First-principles data

r²SCAN gives Fe₄Rh₅Pd₂ (C2/m, no. 12) a states at the Fermi level of 0.61 per eV per atom.
r2SCAN+rVV10 gives PbThCl₆ (R3̄, no. 148) an energy above hull of 73 meV/atom, a cohesive energy of 4.26 eV/atom, a density of 4.38 g/cm³ and a formation energy with spin-orbit coupling of -2.053 eV/atom.